Calculated properties

Q: What does derived from a search for surface states (r2SCAN) give for LaYO2(O2) (Cm)?
A: The bulk bandgap retention at the surface with a semilocal functional is 87 %.